DFT results

When Fe2Ni7 [P-31m] is calculated with r2SCAN meta-GGA, the electric field gradient Vzz at Fe is 0.95 ×10²¹ V/m² and the Fe-site field-gradient asymmetry parameter is 0.00.

We ran r²SCAN+U on Tl2MgVCl6 [P21/c] and found that its electric field gradient Vzz at V is 0.083 ×10²¹ V/m², its V-site field-gradient asymmetry parameter is 0.31, its abs(CQ) for V is 0.104 MHz and its highest nuclear quadrupole resonance frequency of vanadium is 0.022 MHz.

When AgMnSe4Sn [Imma] is calculated with r2SCAN meta-GGA, the electric field gradient Vzz at Sn is -4.42 ×10²¹ V/m² and the Sn-site field-gradient asymmetry parameter is 0.43.

When InNi2Te3 [P-3m1] is calculated with r²SCAN+rVV10, the electric field gradient Vzz at In is -2.05 ×10²¹ V/m², the In-site field-gradient asymmetry parameter is 0.00, the abs(CQ) for In is 38.3 MHz, the highest nuclear quadrupole resonance frequency of indium is 6.38 MHz, the electric field gradient Vzz at Te is -9.32 ×10²¹ V/m² and the Te-site field-gradient asymmetry parameter is 0.26.

We ran r2SCAN meta-GGA on Ge3La2Li2 [Cmcm] and found that its electric field gradient Vzz at Li is -0.06 ×10²¹ V/m², its Li-site field-gradient asymmetry parameter is 0.73, its abs(CQ) for Li is 0.061 MHz and its highest nuclear quadrupole resonance frequency of lithium is 0.033 MHz.

When K3Se3Si [C2/m] is calculated with r²SCAN+rVV10, the electric field gradient Vzz at Si is -2.67 ×10²¹ V/m² and the Si-site field-gradient asymmetry parameter is 0.02.

When Ge4Ni3Rh [Pm] is calculated with r2SCAN meta-GGA, the electric field gradient Vzz at Rh is -3.15 ×10²¹ V/m² and the Rh-site field-gradient asymmetry parameter is 0.98.

When Cl4K2Pb [Pbam] is calculated with r²SCAN+rVV10, the electric field gradient Vzz at K is 1.11 ×10²¹ V/m², the K-site field-gradient asymmetry parameter is 0.56, the abs(CQ) for K is 1.62 MHz, the highest nuclear quadrupole resonance frequency of potassium is 0.851 MHz, the electric field gradient Vzz at Pb is -12.4 ×10²¹ V/m² and the Pb-site field-gradient asymmetry parameter is 0.84.

When Cu2Al2TeSe3 [C2] is calculated with r2SCAN meta-GGA, the electric field gradient Vzz at Cu is 0.84 ×10²¹ V/m², the Cu-site field-gradient asymmetry parameter is 0.22, the abs(CQ) for Cu is 4.47 MHz, the highest nuclear quadrupole resonance frequency of copper is 2.25 MHz, the electric field gradient Vzz at Al is 0.158 ×10²¹ V/m² and the Al-site field-gradient asymmetry parameter is 0.91.

When O7PuSTe [P2_1/c] is calculated with r²SCAN+rVV10, the electric field gradient Vzz at Te is -52.3 ×10²¹ V/m², the Te-site field-gradient asymmetry parameter is 0.21, the electric field gradient Vzz at S is 2.56 ×10²¹ V/m², the S-site field-gradient asymmetry parameter is 0.85, the abs(CQ) for S is 4.30 MHz and the highest nuclear quadrupole resonance frequency of sulfur is 2.39 MHz.

When Cu2S2Se2SiZn [C2] is calculated with r2SCAN meta-GGA, the electric field gradient Vzz at S is 9.90 ×10²¹ V/m², the S-site field-gradient asymmetry parameter is 0.55, the abs(CQ) for S is 16.6 MHz and the highest nuclear quadrupole resonance frequency of sulfur is 8.71 MHz.

When Tl2MnSb2Se6 [C2/m] is calculated with r²SCAN+rVV10, the electric field gradient Vzz at Tl is -9.43 ×10²¹ V/m², the Tl-site field-gradient asymmetry parameter is 0.34, the electric field gradient Vzz at Mn is 0.38 ×10²¹ V/m², the Mn-site field-gradient asymmetry parameter is 0.86, the abs(CQ) for Mn is 3.05 MHz and the highest nuclear quadrupole resonance frequency of manganese is 0.826 MHz.